Calculated properties

monoclinic HfO2 (P21/c, monoclinic), O_i defect / r²SCAN / metastable transition level above valence band (0/-1) 1.93 eV / metastable transition level above valence band (-1/-2) 1.38 eV
beta-Si3N4, (C_Si–C_Si) defect complex / r²SCAN / metastable transition level above valence band (0/-1) 2.67 eV / metastable transition level above valence band (-1/-2) 2.57 eV / metastable transition level above valence band (-2/-3) 4.52 eV
α-Al2O3 (R-3c), C on Al's site next to Ge on Al's site / HSE (remark: C_Al–Ge_Al(-2) has rearranged away from the named sites; the host may rearrange around C_Al–Ge_Al(-2)) / metastable transition level above valence band (-1/-2) 5.19 eV / metastable transition level below conduction band (-1/-2) 2.91 eV
quartz-type GeO2, (P_Ge–Hf_Ge) defect complex / r²SCAN (remark: the host may rearrange around Hf_Ge–P_Ge(-1)) / metastable transition level above valence band (0/-1) 3.84 eV